{"formula": "Ca2WO5", "sg": "C2", "case": "holes", "xc": "HSE06 + spin-orbit coupling", "Seebeck coefficient (1e+18 cm⁻³ doping, 300 K) [uV/K]": 679, "Seebeck coefficient (1e+19 cm⁻³ doping, 300 K) [uV/K]": 481, "Seebeck coefficient (1e+20 cm⁻³ doping, 300 K) [uV/K]": 286, "Seebeck coefficient (1e+21 cm⁻³ doping, 300 K) [uV/K]": 121}
{"formula": "CaWON2", "sg": "P1", "case": "hole carriers", "xc": "r2SCAN + spin-orbit coupling", "remark": "The undoped crystal's own electrons and holes change the coefficient by 10 μV/K or more up to 10¹⁸ per cm³ at 900 K, and the second set's often at heavier doping and lower temperature too. Those values hang on the gap, and on giving electrons and holes the same relaxation time. r2SCAN usually makes a gap too narrow. HSE06 gives these bands a gap of 1.62 eV", "Seebeck coefficient (1e+18 cm⁻³ doping, 300 K) [uV/K]": 586, "Seebeck coefficient (1e+19 cm⁻³ doping, 300 K) [uV/K]": 389, "Seebeck coefficient (1e+20 cm⁻³ doping, 300 K) [uV/K]": 198, "Seebeck coefficient (1e+21 cm⁻³ doping, 300 K) [uV/K]": 54}